First-principles data

Rb2O2Br2 in P-3m1, #164 | r2SCAN+rVV10 | electron density-of-states effective mass 20 mₑ | conduction band effective density of states Nc at 300 K 2.3e+21 cm^-3 | separation between the lowest conduction band and the next one of the same spin 0.00 eV | absolute energy difference between the majority- and minority-spin conduction band edges 3.06 eV | mh* 3.0 mₑ | density-of-states mass md* for holes 3.8 mₑ
Ir2BaF12 in P-1, #2 | r2SCAN+rVV10 | electron density-of-states effective mass 31 mₑ | conduction band effective density of states Nc at 300 K 4.3e+21 cm^-3 | separation between the lowest conduction band and the next one of the same spin 0.02 eV | mh* 26 mₑ | in-plane hole effective mass 17 mₑ | density-of-states mass md* for holes 19 mₑ
C24H46Cl2P2Pd in P-1, #2 | r2SCAN+rVV10 | electron density-of-states effective mass 2.7 mₑ | conduction band effective density of states Nc at 300 K 1.1e+20 cm^-3 | spacing of the two lowest CBs 2.00 eV | density-of-states mass md* for holes 23 mₑ | effective valence band density of states (300 K) 2.7e+21 cm^-3 | energy spacing of the two uppermost valence bands 0.10 eV
HfLi2Cs2Te4 in C222, #21 | r2SCAN+rVV10 | electron density-of-states effective mass 1.0 mₑ | conduction band effective density of states Nc at 300 K 2.7e+19 cm^-3 | spacing of the two lowest CBs 0.25 eV | mh* 0.78 mₑ | density-of-states mass md* for holes 0.76 mₑ | effective valence band density of states (300 K) 1.7e+19 cm^-3
C14H16CuN8O10 in P-1, #2 | r2SCAN+rVV10 | electron density-of-states effective mass 4.7 mₑ | conduction band effective density of states Nc at 300 K 2.6e+20 cm^-3 | separation between the lowest conduction band and the next one of the same spin 0.65 eV | absolute energy difference between the majority- and minority-spin conduction band edges 0.73 eV | mh* 4.5 mₑ | density-of-states mass md* for holes 4.4 mₑ
BaSe2O5 in P21/c | DFT (r2SCAN) | electron density-of-states effective mass 5.8 mₑ | conduction band effective density of states Nc at 300 K 3.5e+20 cm^-3 | spacing of the two lowest CBs 0.00 eV | mh* 6.0 mₑ | density-of-states mass md* for holes 7.3 mₑ | effective valence band density of states (300 K) 4.9e+20 cm^-3
Sr2Cd(BO3)2 in C2/m | DFT (r2SCAN) | electron density-of-states effective mass 0.47 mₑ | conduction band effective density of states Nc at 300 K 8.2e+18 cm^-3 | spacing of the two lowest CBs 1.34 eV | mh* 1.8 mₑ | density-of-states mass md* for holes 5.8 mₑ | effective valence band density of states (300 K) 3.5e+20 cm^-3
VGaO3 in P6_3/mmc, #194 | r2SCAN+U | electron density-of-states effective mass 2.5 mₑ | conduction band effective density of states Nc at 300 K 9.9e+19 cm^-3 | separation between the lowest conduction band and the next one of the same spin 0.15 eV | absolute energy difference between the majority- and minority-spin conduction band edges 0.56 eV | mh* 4.1 mₑ | density-of-states mass md* for holes 8.3 mₑ
CrKFr2H6 in Fm-3m, #225 | DFT (r2SCAN) | electron density-of-states effective mass 5.2 mₑ | conduction band effective density of states Nc at 300 K 3e+20 cm^-3 | separation between the lowest conduction band and the next one of the same spin 0.03 eV | density-of-states mass md* for holes 33 mₑ | effective valence band density of states (300 K) 4.7e+21 cm^-3 | energy separation to the next valence band of the same spin 0.00 eV
allochalcoselite (PbCu6O8Se2Cl5) | r2SCAN+rVV10 | electron density-of-states effective mass 4.3 mₑ | conduction band effective density of states Nc at 300 K 2.2e+20 cm^-3 | separation between the lowest conduction band and the next one of the same spin 0.13 eV | density-of-states mass md* for holes 17 mₑ | effective valence band density of states (300 K) 1.7e+21 cm^-3 | energy separation to the next valence band of the same spin 0.03 eV
ReK2O3 in P6_3/mcm, #193 | DFT (r2SCAN) | electron density-of-states effective mass 19 mₑ | conduction band effective density of states Nc at 300 K 2.2e+21 cm^-3 | spacing of the two lowest CBs 0.00 eV | mh* 8.5 mₑ | density-of-states mass md* for holes 11 mₑ | effective valence band density of states (300 K) 9.4e+20 cm^-3
Zr3LiK3S8 in R-3m, #166 | DFT (r2SCAN) | electron density-of-states effective mass 2.1 mₑ | conduction band effective density of states Nc at 300 K 7.8e+19 cm^-3 | spacing of the two lowest CBs 0.00 eV | mh* 1.3 mₑ | density-of-states mass md* for holes 3.3 mₑ | effective valence band density of states (300 K) 1.5e+20 cm^-3
Nb2Tl5S4Br9 in Immm, #71 | r2SCAN+rVV10 | electron density-of-states effective mass 4.6 mₑ | conduction band effective density of states Nc at 300 K 2.5e+20 cm^-3 | spacing of the two lowest CBs 0.11 eV | mh* 2.6 mₑ | density-of-states mass md* for holes 7.1 mₑ | effective valence band density of states (300 K) 4.7e+20 cm^-3
LiPdGaF6 in P-31c | DFT (r2SCAN) | electron density-of-states effective mass 27 mₑ | conduction band effective density of states Nc at 300 K 3.5e+21 cm^-3 | separation between the lowest conduction band and the next one of the same spin 0.02 eV | mh* 42 mₑ | density-of-states mass md* for holes 36 mₑ | effective valence band density of states (300 K) 5.4e+21 cm^-3
ZnCaOSe in P6_3mc, #186 | DFT (r2SCAN) | electron density-of-states effective mass 0.23 mₑ | conduction band effective density of states Nc at 300 K 2.9e+18 cm^-3 | spacing of the two lowest CBs 0.76 eV | mh* 0.84 mₑ | density-of-states mass md* for holes 1.7 mₑ | effective valence band density of states (300 K) 5.4e+19 cm^-3
In2YNaBr6 in R3, #146 | r2SCAN+rVV10 | electron density-of-states effective mass 1.1 mₑ | conduction band effective density of states Nc at 300 K 3.1e+19 cm^-3 | spacing of the two lowest CBs 0.28 eV | mh* 3.1 mₑ | density-of-states mass md* for holes 4.1 mₑ | effective valence band density of states (300 K) 2.1e+20 cm^-3
HgRb2F8 in C2/m, #12 | DFT (r2SCAN) | electron density-of-states effective mass 24 mₑ | conduction band effective density of states Nc at 300 K 2.9e+21 cm^-3 | separation between the lowest conduction band and the next one of the same spin 0.29 eV | density-of-states mass md* for holes 27 mₑ | effective valence band density of states (300 K) 3.5e+21 cm^-3 | energy separation to the next valence band of the same spin 0.26 eV
ScMgCsS3 in Cmcm, #63 | r2SCAN+rVV10 | electron density-of-states effective mass 2.4 mₑ | conduction band effective density of states Nc at 300 K 9.6e+19 cm^-3 | spacing of the two lowest CBs 0.45 eV | mh* 1.8 mₑ | density-of-states mass md* for holes 2.3 mₑ | effective valence band density of states (300 K) 9e+19 cm^-3
silver selenate in Fddd, #70 | DFT (r2SCAN) | electron density-of-states effective mass 0.36 mₑ | conduction band effective density of states Nc at 300 K 5.5e+18 cm^-3 | spacing of the two lowest CBs 3.64 eV | mh* 4.0 mₑ | density-of-states mass md* for holes 8.4 mₑ | effective valence band density of states (300 K) 6.2e+20 cm^-3
sarcopside-type ferrous phosphate | r2SCAN+U | electron density-of-states effective mass 18 mₑ | conduction band effective density of states Nc at 300 K 1.8e+21 cm^-3 | separation between the lowest conduction band and the next one of the same spin 0.00 eV | absolute energy difference between the majority- and minority-spin conduction band edges 0.03 eV | density-of-states mass md* for holes 23 mₑ | effective valence band density of states (300 K) 2.8e+21 cm^-3
Ta2TiRa3O9 in P-1, #2 | r2SCAN+U | electron density-of-states effective mass 0.71 mₑ | conduction band effective density of states Nc at 300 K 1.5e+19 cm^-3 | separation between the lowest conduction band and the next one of the same spin 0.38 eV | mh* 2.9 mₑ | density-of-states mass md* for holes 4.6 mₑ | effective valence band density of states (300 K) 2.5e+20 cm^-3
C7H8S3 in P2_12_12_1, #19 | r2SCAN+rVV10 | electron density-of-states effective mass 7.5 mₑ | conduction band effective density of states Nc at 300 K 5.1e+20 cm^-3 | spacing of the two lowest CBs 0.00 eV | mh* 7.0 mₑ | density-of-states mass md* for holes 11 mₑ | effective valence band density of states (300 K) 8.9e+20 cm^-3
Fr2NiO2 in I4/mmm | r2SCAN+U+rVV10 | electron density-of-states effective mass 12 mₑ | conduction band effective density of states Nc at 300 K 1e+21 cm^-3 | separation between the lowest conduction band and the next one of the same spin 0.00 eV | mh* 14 mₑ | density-of-states mass md* for holes 16 mₑ | effective valence band density of states (300 K) 1.6e+21 cm^-3
Tl2GeSe3 in P-1, #2 | r2SCAN+rVV10 | electron density-of-states effective mass 1.2 mₑ | conduction band effective density of states Nc at 300 K 3.3e+19 cm^-3 | spacing of the two lowest CBs 0.49 eV | mh* 0.81 mₑ | density-of-states mass md* for holes 1.7 mₑ | effective valence band density of states (300 K) 5.6e+19 cm^-3
Ca2UO5 in P21/c | DFT (r2SCAN) | electron density-of-states effective mass 25 mₑ | conduction band effective density of states Nc at 300 K 3.2e+21 cm^-3 | spacing of the two lowest CBs 0.00 eV | mh* 6.0 mₑ | density-of-states mass md* for holes 9.2 mₑ | effective valence band density of states (300 K) 7e+20 cm^-3
MnYbF6 in P-1, #2 | r2SCAN+U | electron density-of-states effective mass 16 mₑ | conduction band effective density of states Nc at 300 K 1.6e+21 cm^-3 | separation between the lowest conduction band and the next one of the same spin 0.63 eV | absolute energy difference between the majority- and minority-spin conduction band edges 2.93 eV | mh* 2.8 mₑ | density-of-states mass md* for holes 2.0 mₑ
GdCuSe2O6Cl in P-1, #2 | DFT (r2SCAN) | electron density-of-states effective mass 13 mₑ | conduction band effective density of states Nc at 300 K 1.2e+21 cm^-3 | separation between the lowest conduction band and the next one of the same spin 0.00 eV | absolute energy difference between the majority- and minority-spin conduction band edges 0.10 eV | mh* 39 mₑ | density-of-states mass md* for holes 14 mₑ
Cs2NiU3O12 in R-3m | r2SCAN+U | electron density-of-states effective mass 31 mₑ | conduction band effective density of states Nc at 300 K 4.3e+21 cm^-3 | spacing of the two lowest CBs 0.00 eV | mh* 3.3 mₑ | density-of-states mass md* for holes 5.9 mₑ | effective valence band density of states (300 K) 3.6e+20 cm^-3
Yb3P6O6N8 in P-3 | DFT (r2SCAN) | electron density-of-states effective mass 0.62 mₑ | conduction band effective density of states Nc at 300 K 1.2e+19 cm^-3 | spacing of the two lowest CBs 1.02 eV | density-of-states mass md* for holes 37 mₑ | effective valence band density of states (300 K) 5.7e+21 cm^-3 | energy spacing of the two uppermost valence bands 0.03 eV
Sr3RhCmO6 in R-3c, #167 | DFT (r2SCAN) | electron density-of-states effective mass 13 mₑ | conduction band effective density of states Nc at 300 K 1.1e+21 cm^-3 | separation between the lowest conduction band and the next one of the same spin 0.00 eV | mh* 3.4 mₑ | density-of-states mass md* for holes 3.0 mₑ | effective valence band density of states (300 K) 1.3e+20 cm^-3
Mg2SCl2 in P-3m1, #164 | r2SCAN+rVV10 | electron density-of-states effective mass 1.3 mₑ | conduction band effective density of states Nc at 300 K 3.5e+19 cm^-3 | spacing of the two lowest CBs 1.31 eV | mh* 1.4 mₑ | density-of-states mass md* for holes 4.1 mₑ | effective valence band density of states (300 K) 2.1e+20 cm^-3
Al2NiTeO6 in C2/c, #15 | r2SCAN+U | electron density-of-states effective mass 2.4 mₑ | conduction band effective density of states Nc at 300 K 9.2e+19 cm^-3 | separation between the lowest conduction band and the next one of the same spin 0.42 eV | mh* 4.1 mₑ | density-of-states mass md* for holes 6.7 mₑ | effective valence band density of states (300 K) 4.4e+20 cm^-3